- LaInGa2O6 in Ibca: r2SCAN+rVV10 volume of the conventional unit cell (Z = 16) 2010 Å³, volume per atom 12.56 Å³
- PtTiS4 in No. 10: PBE+D3(BJ) cell volume 109.0 Å³, number of atoms in the cell 6, volume per atom 18.17 Å³